DFT results

Sc4MgCo3 in P4/mmm, no. 123 by r2SCAN -> number of electrons in occupied 3d states per Sc atom 2.0, centroid of the occupied Sc 3d PDOS (EF = 0) -1.57 eV, number of electrons in occupied 3d states per Co atom 7.9, centroid of the occupied Co 3d PDOS (EF = 0) -1.76 eV
YCoZn2 in Cmcm, no. 63 by r2SCAN -> number of electrons in occupied 4d states per Y atom 2.6, centroid of the occupied Y 4d PDOS (EF = 0) -2.28 eV, number of electrons in occupied 3d states per Co atom 8.0, centroid of the occupied Co 3d PDOS (EF = 0) -1.92 eV, number of electrons in occupied 3d states per Zn atom 9.9, centroid of the occupied Zn 3d PDOS (EF = 0) -7.31 eV
ZnC2O4·4H2O in P3121 by r2SCAN+rVV10 -> number of electrons in occupied 2p states per O atom 4.9, centroid of the occupied O 2p PDOS (E_VBM = 0) -3.75 eV
As2P in Cm, no. 8 by r2SCAN+rVV10 -> number of electrons in occupied 4s states per As atom 1.8, centroid of the occupied As 4s PDOS (E_VBM = 0) -11.04 eV, number of electrons in occupied 4p states per As atom 3.2, centroid of the occupied As 4p PDOS (E_VBM = 0) -4.16 eV, number of electrons in occupied 3p states per P atom 3.3, centroid of the occupied P 3p PDOS (E_VBM = 0) -4.06 eV
LiSrLaTeO6 in F-43m, no. 216 by r2SCAN -> number of electrons in occupied 5d states per La atom 1.1, centroid of the occupied La 5d PDOS (E_VBM = 0) -2.46 eV, number of electrons in occupied 4f states per La atom 0.2, centroid of the occupied La 4f PDOS (E_VBM = 0) -1.58 eV, number of electrons in occupied 5s states per Te atom 0.6, centroid of the occupied Te 5s PDOS (E_VBM = 0) -8.75 eV
PuNbO6 in R-3 by r2SCAN+U -> number of electrons in occupied 6d states per Pu atom 1.5, centroid of the occupied Pu 6d PDOS (E_VBM = 0) -3.24 eV, number of electrons in occupied 5f states per Pu atom 4.6, centroid of the occupied Pu 5f PDOS (E_VBM = 0) -2.02 eV, number of electrons in occupied 4d states per Nb atom 2.4, centroid of the occupied Nb 4d PDOS (E_VBM = 0) -3.51 eV
CsSnI2Br perovskite in P4/mmm, no. 123 by r2SCAN+rVV10 -> number of electrons in occupied 5p states per Cs atom 6.0, centroid of the occupied Cs 5p PDOS (E_VBM = 0) -9.68 eV, number of electrons in occupied 5s states per Sn atom 1.9, centroid of the occupied Sn 5s PDOS (E_VBM = 0) -6.76 eV, number of electrons in occupied 5p states per Sn atom 1.7, number of electrons in occupied 5p states per I atom 5.4
RhPd2Sn4 in C2/m by r2SCAN -> number of electrons in occupied 5p states per Sn atom 2.4, centroid of the occupied Sn 5p PDOS (EF = 0) -3.24 eV
Fe4Ni5Pt3 in P-1 by r2SCAN -> number of electrons in occupied 3d states per Fe atom 6.6, centroid of the occupied Fe 3d PDOS (EF = 0) -3.36 eV, number of electrons in occupied 3d states per Ni atom 8.8, centroid of the occupied Ni 3d PDOS (EF = 0) -2.13 eV, number of electrons in occupied 5d states per Pt atom 9.0, centroid of the occupied Pt 5d PDOS (EF = 0) -4.11 eV
Cs2(H3PO4)(SeO4) in P21/c, no. 14 by r2SCAN -> number of electrons in occupied 5p states per Cs atom 6.0, centroid of the occupied Cs 5p PDOS (E_VBM = 0) -5.32 eV, number of electrons in occupied 1s states per H atom 0.4, centroid of the occupied H 1s PDOS (E_VBM = 0) -7.46 eV, number of electrons in occupied 3p states per P atom 1.1, centroid of the occupied P 3p PDOS (E_VBM = 0) -5.28 eV
Sc2Mn4Si5 in Ibam, no. 72 by r2SCAN -> number of electrons in occupied 3d states per Sc atom 2.1, centroid of the occupied Sc 3d PDOS (EF = 0) -2.54 eV, number of electrons in occupied 3d states per Mn atom 5.9, centroid of the occupied Mn 3d PDOS (EF = 0) -2.47 eV, number of electrons in occupied 3p states per Si atom 3.1, centroid of the occupied Si 3p PDOS (EF = 0) -3.91 eV
Mg3Ge2 in P43212, no. 96 by r2SCAN -> number of electrons in occupied 4s states per Ge atom 1.7, centroid of the occupied Ge 4s PDOS (EF = 0) -8.66 eV, number of electrons in occupied 4p states per Ge atom 3.9, centroid of the occupied Ge 4p PDOS (EF = 0) -3.11 eV
C18H14N2O4S in P-1, no. 2 by r2SCAN+rVV10 -> number of electrons in occupied 2p states per C atom 2.7, centroid of the occupied C 2p PDOS (E_VBM = 0) -4.88 eV, number of electrons in occupied 1s states per H atom 0.7, centroid of the occupied H 1s PDOS (E_VBM = 0) -5.96 eV, number of electrons in occupied 2p states per O atom 4.7, centroid of the occupied O 2p PDOS (E_VBM = 0) -3.49 eV
Cs2ThU3O12 in R-3m by r2SCAN -> number of electrons in occupied 5p states per Cs atom 6.0, centroid of the occupied Cs 5p PDOS (E_VBM = 0) -6.87 eV, number of electrons in occupied 6d states per Th atom 1.3, centroid of the occupied Th 6d PDOS (E_VBM = 0) -2.68 eV, number of electrons in occupied 5f states per Th atom 0.6, centroid of the occupied Th 5f PDOS (E_VBM = 0) -1.56 eV
Sc5Al2Sn in I4/mcm, no. 140 by r2SCAN -> number of electrons in occupied 3d states per Sc atom 1.8, centroid of the occupied Sc 3d PDOS (EF = 0) -1.28 eV, number of electrons in occupied 3p states per Al atom 2.7, centroid of the occupied Al 3p PDOS (EF = 0) -1.86 eV, number of electrons in occupied 5s states per Sn atom 1.4, centroid of the occupied Sn 5s PDOS (EF = 0) -7.73 eV
MgAg4Ga3 in C2/m by r2SCAN -> number of electrons in occupied 4d states per Ag atom 9.8, centroid of the occupied Ag 4d PDOS (EF = 0) -5.30 eV, number of electrons in occupied 4s states per Ga atom 1.4, centroid of the occupied Ga 4s PDOS (EF = 0) -6.08 eV, number of electrons in occupied 4p states per Ga atom 2.4, centroid of the occupied Ga 4p PDOS (EF = 0) -3.60 eV